DFT results

crystal; symmetry; method; result
CaIn2Ge; P4/mmm; DFT-r2SCAN; "EFG Vzz (Ca) 1.19 ×10²¹ V/m²; EFG asymmetry (Ca) 0.00; magnitude of e²qQ/h at the Ca site 1.17 MHz; highest nuclear quadrupole resonance frequency of calcium 0.252 MHz; EFG Vzz (In) -5.03 ×10²¹ V/m²; EFG asymmetry (In) 0.52"
Pd4AgAu; P2/c, no. 13; DFT-r2SCAN; EFG Vzz (Ag) 1.33 ×10²¹ V/m²
AuTeO4; Cmmm, no. 65; r2SCAN+rVV10; EFG Vzz (Te) 8.47 ×10²¹ V/m²
Ti3GaC; P4/mbm; DFT-r2SCAN; "EFG Vzz (Ga) 3.96 ×10²¹ V/m²; EFG asymmetry (Ga) 0.65; magnitude of e²qQ/h at the Ga site 16.4 MHz; highest nuclear quadrupole resonance frequency of gallium 8.76 MHz; EFG Vzz (C) 0.20 ×10²¹ V/m²; EFG asymmetry (C) 0.00"
RbLiSO4 (lithium rubidium sulphate); P2_1/c, no. 14; DFT-r2SCAN; "EFG Vzz (Rb) -2.53 ×10²¹ V/m²; EFG asymmetry (Rb) 0.77; magnitude of e²qQ/h at the Rb site 8.16 MHz; highest nuclear quadrupole resonance frequency of rubidium 4.46 MHz; EFG Vzz (Li) 0.052 ×10²¹ V/m²; EFG asymmetry (Li) 0.40"
Pd2RhTe6; C2/m, no. 12; r2SCAN+rVV10; "EFG Vzz (Pd) -1.22 ×10²¹ V/m²; EFG asymmetry (Pd) 0.57; magnitude of e²qQ/h at the Pd site 19.4 MHz; highest nuclear quadrupole resonance frequency of palladium 5.53 MHz; EFG Vzz (Rh) 1.60 ×10²¹ V/m²; EFG asymmetry (Rh) 0.84"
Sc4Pd2Zn; R-3m; DFT-r2SCAN; "EFG Vzz (Pd) 1.00 ×10²¹ V/m²; EFG asymmetry (Pd) 0.00; magnitude of e²qQ/h at the Pd site 16.0 MHz; highest nuclear quadrupole resonance frequency of palladium 4.81 MHz; EFG Vzz (Zn) -0.20 ×10²¹ V/m²; EFG asymmetry (Zn) 0.00"
NiReF6; R-3, no. 148; r2SCAN+U; "EFG Vzz (Ni) -0.22 ×10²¹ V/m²; EFG asymmetry (Ni) 0.00; magnitude of e²qQ/h at the Ni site 0.872 MHz; highest nuclear quadrupole resonance frequency of nickel 0.436 MHz; EFG Vzz (Re) -2.24 ×10²¹ V/m²; EFG asymmetry (Re) 0.00"
BaSrMgAsP; Cmc2_1, no. 36; r2SCAN+rVV10; "EFG Vzz (As) -7.21 ×10²¹ V/m²; EFG asymmetry (As) 0.80; magnitude of e²qQ/h at the As site 54.2 MHz; highest nuclear quadrupole resonance frequency of arsenic 29.9 MHz; EFG Vzz (P) -2.30 ×10²¹ V/m²; EFG asymmetry (P) 0.22"
RbTl2InCl6; R-3, no. 148; r2SCAN+rVV10; "EFG Vzz (In) -0.198 ×10²¹ V/m²; EFG asymmetry (In) 0.00; magnitude of e²qQ/h at the In site 3.70 MHz; highest nuclear quadrupole resonance frequency of indium 0.617 MHz; EFG Vzz (Cl) 9.97 ×10²¹ V/m²; EFG asymmetry (Cl) 0.25"
AsPO4; P2_1/m, no. 11; r2SCAN+rVV10; "EFG Vzz (As) -26.3 ×10²¹ V/m²; EFG asymmetry (As) 0.24; magnitude of e²qQ/h at the As site 198 MHz; highest nuclear quadrupole resonance frequency of arsenic 100 MHz; EFG Vzz (P) -3.41 ×10²¹ V/m²; EFG asymmetry (P) 0.95"
V12RhAl3; Pmmm; DFT-r2SCAN; "EFG Vzz (Rh) -0.27 ×10²¹ V/m²; EFG asymmetry (Rh) 0.82"
K3SiSe3; C2/m, no. 12; r2SCAN+rVV10; "EFG Vzz (Si) -2.67 ×10²¹ V/m²; EFG asymmetry (Si) 0.02"
Rb2Co(SO4)2·6H2O Tutton's salt; -; r2SCAN+U; "EFG Vzz (Rb) 1.50 ×10²¹ V/m²; EFG asymmetry (Rb) 0.77; magnitude of e²qQ/h at the Rb site 4.85 MHz; highest nuclear quadrupole resonance frequency of rubidium 2.66 MHz; EFG Vzz (Co) 10.7 ×10²¹ V/m²; EFG asymmetry (Co) 0.16"
WRhB; Cmcm; DFT-r2SCAN; "EFG Vzz (W) 12.5 ×10²¹ V/m²; EFG asymmetry (W) 0.36; EFG Vzz (Rh) -3.48 ×10²¹ V/m²; EFG asymmetry (Rh) 0.42; EFG Vzz (B) 0.39 ×10²¹ V/m²; EFG asymmetry (B) 0.60"
Rb3OBr; Pnma, no. 62; r2SCAN+rVV10; "EFG Vzz (O) 1.50 ×10²¹ V/m²; EFG asymmetry (O) 0.31; magnitude of e²qQ/h at the O site 0.927 MHz; highest nuclear quadrupole resonance frequency of oxygen 0.273 MHz; EFG Vzz (Br) -2.63 ×10²¹ V/m²; EFG asymmetry (Br) 0.45"